| Crystal | Space group | Case | Theory | Remark | Result |
|---|---|---|---|---|---|
| HgBe4Te5 | I-4m2 | - | PET-OMat-S+D3(BJ) (machine-learned potential) | - | lowest zone-center optical phonon frequency (negative if imaginary) 28.03 cm^-1 |
| Sm3BO3S3 | P-1 | - | r2SCAN | 4f levels left out | formation energy relative to the convex hull 0.0 meV per atom; theoretical density 5.79 g/cm3 |
| Sn3TlSr4 | Pmm2 | - | r2SCAN | - | theoretical density 5.36 g/cm3; energy above the lowest-energy combination of other phases -9 meV per atom; cohesion energy 3.12 eV atom⁻¹; DOS at the Fermi level 0.26 per eV per atom |
| Cu2Al2Te3S | C2 | Si on Al's site | r2SCAN+rVV10 with HSE06 band edges | - | zero-phonon transition energy for hole capture by the q = 0 defect 1.38 eV; reorganization energy for hole capture by the q = 0 defect 0.35 eV; mean energy of the phonons coupled to hole capture by a centre of charge 0 24 meV; lower bound on the Huang–Rhys factor S for hole capture in charge state 0 14.6; classical barrier ΔE_b for non-radiative hole capture in the 0 charge state 0.75 eV; peak emission energy E_em for hole capture at charge 0 (if radiative) 1.03 eV |